Calculated properties

* Sc2MgPt4Zn (R-3m): r²SCAN wavelength at the reflectance minimum 400 nm, minimum reflectance of the dip 31 %
* CaZn6Al (P4/mmm): r²SCAN wavelength at the reflectance minimum 520 nm, minimum reflectance of the dip 61 %